DFT results

Within GFN1-xTB (tight binding), Sn3Ge5 (space group #115) is found to have a lowest optical phonon frequency at Γ (imaginary shown as negative) of 29.01 cm^-1.
Within MACE-MPA-0 (machine-learned potential), Ag2BiGaS4 (space group #82) is found to have a lowest optical phonon frequency at Γ (imaginary shown as negative) of 24.80 cm^-1.
Cu2CdSnSTe3 (space group #8) (at p = 1 GPa) was studied in GGA-PBEsol, where its lowest optical phonon frequency at Γ (imaginary shown as negative) equals 42.47 cm^-1.
PtAs2 (space group #205) was studied in r²SCAN, where its lowest optical phonon frequency at Γ (imaginary shown as negative) equals 106.6 cm^-1, its average κ_L at 300 K equals 27.00 W/mK and its average κ_L at 300 K (isotopically pure) equals 27.14 W/mK. When it is measured, the thermal conductivity is 40 W/(m K) (300 K).
Within r²SCAN+D3(BJ), Ga4Te3Se (space group #6) (+3% [100]/[010] shear strain) is found to have a lowest optical phonon frequency at Γ (imaginary shown as negative) of 49.32 cm^-1.
Within r²SCAN+D3(BJ), MgCd2S3 (space group #164) ((0001) biaxial strain, ε = +4.5%) is found to have a lowest optical phonon frequency at Γ (imaginary shown as negative) of 75.35 cm^-1, an average high-frequency dielectric constant of 6.752 and a direction-averaged n(0) of 2.598.
ErSc3In2N6 (space group #156) was studied in PET-OMat-S (machine-learned potential), where its lowest optical phonon frequency at Γ (imaginary shown as negative) equals 64.19 cm^-1.
Cu3Au-type HfPt3 ((001) biaxial strain, ε = -0.75%) was studied in r²SCAN, where its lowest optical phonon frequency at Γ (imaginary shown as negative) equals 112.1 cm^-1.
η-AuSn4 (space group #68) (ε = +1.6% along [001], all other strain components zero) was studied in GGA-PBEsol, where its lowest optical phonon frequency at Γ (imaginary shown as negative) equals 30.39 cm^-1.
Within GGA-PBEsol, Al4PAs3 (space group #115) ((001) biaxial strain, ε = +3%) is found to have a lowest optical phonon frequency at Γ (imaginary shown as negative) of 83.98 cm^-1, an average κ_L at 300 K of 41.99 W/mK, a lattice thermal conductivity perpendicular to the c axis at 300 K of 47.09 W/mK, a c-axis component of the lattice thermal conductivity tensor at 300 K of 31.79 W/mK and an average κ_L at 300 K (isotopically pure) of 41.99 W/mK.
La2PdPt (space group Amm2) was studied in GGA-PBEsol, where its lowest optical phonon frequency at Γ (imaginary shown as negative) equals 63.73 cm^-1, its dimensionless electron–phonon coupling λ_el-ph equals 0.400 and its electron mean free path λ (300 K) equals 6.607 nm.
MnPd2PtO6 (space group #65) (under biaxial strain of +1.5% in the (001) plane, other dimensions fixed) was studied in GGA-PBEsol (remark: doubtful), where its lowest optical phonon frequency at Γ (imaginary shown as negative) equals -106.5 cm^-1.
Within CHGNet 0.3.0 (machine-learned potential), Al2PAs (space group #115) (using the Ga2PAs cell parameters) is found to have a lowest optical phonon frequency at Γ (imaginary shown as negative) of 27.07 cm^-1.
Within r²SCAN, Fr2CsBiH2F4 (space group #139) is found to have a lowest optical phonon frequency at Γ (imaginary shown as negative) of -210.0 cm^-1, an average high-frequency dielectric constant of 2.912, a direction-averaged n(0) of 1.706 and a n_e − n_o of 0.261.
Within MACE-MPA-0 (machine-learned potential), Pd3Ni3Ge2Si (space group P-62m) is found to have a lowest optical phonon frequency at Γ (imaginary shown as negative) of 95.10 cm^-1.
Within BEEF-vdW, AgScS2 (space group #115) is found to have a lowest optical phonon frequency at Γ (imaginary shown as negative) of 44.63 cm^-1.
NiIr7 (space group #139) was studied in GGA-PBEsol, where its lowest optical phonon frequency at Γ (imaginary shown as negative) equals 105.5 cm^-1.
SrFePtP2 (space group #119) was studied in r²SCAN, where its lowest optical phonon frequency at Γ (imaginary shown as negative) equals 89.69 cm^-1.
Within HSE, VGe (space group #198) is found to have a lowest optical phonon frequency at Γ (imaginary shown as negative) of 120.8 cm^-1.
BaCaMg (space group #107) (under biaxial strain of +2% in the (110) plane, other dimensions fixed) was studied in HSE, where its lowest optical phonon frequency at Γ (imaginary shown as negative) equals 80.13 cm^-1.
MgCd3Zn2Te6 (space group #156) was studied in PET-OMAD-S+D3(BJ) (machine-learned potential), where its lowest optical phonon frequency at Γ (imaginary shown as negative) equals 16.87 cm^-1.
Al4Sb3As (space group R-3m) was studied in PET-OMAD-S (machine-learned potential), where its lowest optical phonon frequency at Γ (imaginary shown as negative) equals 58.91 cm^-1.
Within PET-OMat-S (machine-learned potential), Nb5Mo3 (space group #123) is found to have a lowest optical phonon frequency at Γ (imaginary shown as negative) of 48.45 cm^-1.
Within SevenNet-l3i5 (machine-learned potential), MnNbRh2 (space group P4/mmm) (remark: doubtful: it relaxed to a cell whose proportions differ from the given one's by over 8%) is found to have a lowest optical phonon frequency at Γ (imaginary shown as negative) of -73.82 cm^-1.
Within HSE, Sr2STe (space group #123) is found to have a lowest optical phonon frequency at Γ (imaginary shown as negative) of 52.46 cm^-1.
Within GGA-PBEsol, CoPt2Si6 (space group #164) is found to have a lowest optical phonon frequency at Γ (imaginary shown as negative) of 48.41 cm^-1, a ρ_ph(300 K) in the ab plane of 12.20 μΩ cm, a phonon-limited electrical resistivity ρ_c at 300 K of 17.36 μΩ cm, a dimensionless electron–phonon coupling λ_el-ph of 0.271 and an electron mean free path λ (300 K) of 15.02 nm.
TaNi (space group #63) was studied in HSE, where its lowest optical phonon frequency at Γ (imaginary shown as negative) equals 115.5 cm^-1.
Within HSE, AgGeP (space group #160) (using the AgSiP cell parameters) is found to have a lowest optical phonon frequency at Γ (imaginary shown as negative) of 58.62 cm^-1.
SiO2 (space group #14) ((001) biaxial strain, ε = -1.6%) was studied in GGA-PBEsol, where its lowest optical phonon frequency at Γ (imaginary shown as negative) equals 19.13 cm^-1, its average high-frequency dielectric constant equals 2.295 and its direction-averaged n(0) equals 1.515. Measurements on unstrained SiO2 (amorphous) find an electronic permittivity of 2.1 and a refractive index of 1.46 (infrared).
Within GGA-PBEsol, Yb4Sb2O (space group #139) is found to have a lowest optical phonon frequency at Γ (imaginary shown as negative) of 60.16 cm^-1.
Within rVV10, Na2RuCl6 (space group #148) (using the Na2RuBr6 cell parameters) is found to have a lowest optical phonon frequency at Γ (imaginary shown as negative) of 38.53 cm^-1.
Within HSE, Be2SSe (space group #115) (at p = 3 GPa) is found to have a lowest optical phonon frequency at Γ (imaginary shown as negative) of 192.5 cm^-1.